BiIn2 [P63/mmc, #194] was studied in r2SCAN+rVV10, where its ρλ figure of merit along the worst transport axis equals 13.8 ×10⁻¹⁶ Ω m².